Computed values

rVV10 run on litharge-type tin monoxide finished: unit cell volume = 74.87 Å³, number of atoms in the cell = 4, volume per atom = 18.72 Å³